DFT results

r2SCAN+rVV10 gives Mg5Te4S [P3m1, trigonal] an energy above hull of 50 meV/atom, a cohesive energy of 3.33 eV/atom, a density of 3.55 g/cm³ and a formation energy with spin-orbit coupling of -1.106 eV/atom.
r2SCAN predicts that KNa2MgH5 [Immm] has an energy above hull of 24 meV/atom, a cohesive energy of 2.13 eV/atom and a density of 1.52 g/cm³.
r2SCAN+U+rVV10 gives Cs2KMnCl6 [I4/mmm] an energy above hull of 13 meV/atom and a density of 3.16 g/cm³.
r2SCAN predicts that Cs3RbOs2O8 [P-3m1, trigonal] has an energy above hull of 27 meV/atom, a cohesive energy of 4.50 eV/atom, a density of 5.26 g/cm³ and a formation energy with spin-orbit coupling of -1.522 eV/atom.
r2SCAN+U gives NiGeO3 [Pmma] an energy above hull of 118 meV/atom and a density of 5.39 g/cm³.
r2SCAN+U gives SrPaMo2O8 [I-4, tetragonal] an energy above hull of 177 meV/atom, a density of 6.71 g/cm³ and a formation energy with spin-orbit coupling of -2.756 eV/atom.
r2SCAN+rVV10 gives C11H10BrNO2 [P21] an energy above hull of 220 meV/atom, a cohesive energy of 5.01 eV/atom and a density of 1.81 g/cm³.
r2SCAN+U gives Sr2MnHfO6 [Fm-3m, cubic] an energy above hull of 0.0 meV/atom, a density of 6.82 g/cm³ and a formation energy with spin-orbit coupling of -3.145 eV/atom.
r2SCAN+rVV10 gives Rb2TiCl5F [I4mm, tetragonal] an energy above hull of 17 meV/atom, a cohesive energy of 3.97 eV/atom and a density of 2.97 g/cm³.
r2SCAN predicts that Li3Ca2IrO6 [C2/m, monoclinic] has an energy above hull of 49 meV/atom, a cohesive energy of 4.88 eV/atom, a density of 4.80 g/cm³ and a formation energy with spin-orbit coupling of -2.141 eV/atom.
r2SCAN+U gives TlCeIn2I6 [R3, rhombohedral] an energy above hull of 39 meV/atom and a density of 4.59 g/cm³.
r2SCAN predicts that RbBa2Nb3O10 [P4/mmm, tetragonal] has an energy above hull of 0.0 meV/atom, a cohesive energy of 6.33 eV/atom and a density of 5.40 g/cm³.
r2SCAN+U predicts that Cu2NiSnO4 [P2/m, monoclinic] has an energy above hull of 20 meV/atom, a density of 6.29 g/cm³ and a formation energy with spin-orbit coupling of -1.234 eV/atom.
r2SCAN+U predicts that RbPu(SO4)2 [P2/c] has an energy above hull of 0.0 meV/atom and a density of 4.65 g/cm³.
r2SCAN gives BaReO4Cl [Pmn21, orthorhombic] an energy above hull of 0.0 meV/atom, a cohesive energy of 5.57 eV/atom, a density of 5.38 g/cm³ and a formation energy with spin-orbit coupling of -2.378 eV/atom.
r2SCAN+rVV10 gives K2TbYSe4 [P2/m, monoclinic] (remark: 4f levels left out) an energy above hull of 0.0 meV/atom and a density of 4.66 g/cm³.
r2SCAN predicts that Cs3Pb2CuF9 [C2/m, monoclinic] has an energy above hull of 21 meV/atom, a cohesive energy of 3.88 eV/atom, a density of 5.97 g/cm³ and a formation energy with spin-orbit coupling of -2.534 eV/atom.
r2SCAN+rVV10 predicts that K2HgThI6 [R3] has an energy above hull of 93 meV/atom, a cohesive energy of 3.07 eV/atom, a density of 4.31 g/cm³ and a formation energy with spin-orbit coupling of -1.289 eV/atom.
r2SCAN+rVV10 predicts that C28H30N4O4 [P-1, triclinic] has an energy above hull of 179 meV/atom, a cohesive energy of 4.95 eV/atom and a density of 1.39 g/cm³.
r2SCAN+rVV10 predicts that Ce6NiBr10 [P-1, triclinic] has an energy above hull of 40 meV/atom, a cohesive energy of 4.44 eV/atom and a density of 4.89 g/cm³.
r2SCAN+rVV10 gives FrNaCl2 [P4/nmm, tetragonal] an energy above hull of 39 meV/atom, a density of 4.02 g/cm³ and a formation energy with spin-orbit coupling of -2.167 eV/atom.
r2SCAN predicts that AgTa2F11 [Ibam, orthorhombic] has an energy above hull of 35 meV/atom, a cohesive energy of 5.18 eV/atom, a density of 5.28 g/cm³ and a formation energy with spin-orbit coupling of -3.143 eV/atom.
r2SCAN+rVV10 predicts that Au2InSbSe4 [P1] has an energy above hull of 125 meV/atom, a cohesive energy of 3.19 eV/atom, a density of 6.98 g/cm³ and a formation energy with spin-orbit coupling of -0.190 eV/atom.
r2SCAN+rVV10 gives FrPbCl3 [P4/mbm] an energy above hull of 2 meV/atom, a density of 5.04 g/cm³ and a formation energy with spin-orbit coupling of -1.742 eV/atom.
r2SCAN predicts that KMgPO4 [P21/c, monoclinic] has an energy above hull of 0.0 meV/atom, a cohesive energy of 5.19 eV/atom and a density of 2.55 g/cm³.
r2SCAN predicts that Ag6V2O5(AsO4)2 [C2/c, monoclinic] has an energy above hull of 4 meV/atom, a cohesive energy of 4.29 eV/atom and a density of 6.05 g/cm³.
r2SCAN+rVV10 predicts that C10H4O9Sr2 [C2/c] has an energy above hull of 137 meV/atom, a cohesive energy of 5.85 eV/atom and a density of 2.80 g/cm³.
r2SCAN+rVV10 predicts that C13H13ClFNO6 [P21, monoclinic] has an energy above hull of 355 meV/atom, a cohesive energy of 4.77 eV/atom and a density of 1.61 g/cm³.
r2SCAN gives K4BiNp3O12 [C2/m, monoclinic] an energy above hull of 2 meV/atom, a cohesive energy of 5.30 eV/atom, a density of 6.63 g/cm³ and a formation energy with spin-orbit coupling of -2.668 eV/atom.
r2SCAN+rVV10 gives RbCoNpS3 [P21/m, monoclinic] an energy above hull of 18 meV/atom, a cohesive energy of 4.76 eV/atom, a density of 5.10 g/cm³ and a formation energy with spin-orbit coupling of -1.417 eV/atom.
r2SCAN+rVV10 predicts that Cs2Y2USe6 [C2/m, monoclinic] has an energy above hull of 0.0 meV/atom, a cohesive energy of 4.86 eV/atom, a density of 5.04 g/cm³ and a formation energy with spin-orbit coupling of -1.914 eV/atom.
r2SCAN gives LiRaPO4 [P31c, trigonal] an energy above hull of 0.0 meV/atom, a cohesive energy of 5.43 eV/atom, a density of 5.28 g/cm³ and a formation energy with spin-orbit coupling of -2.890 eV/atom.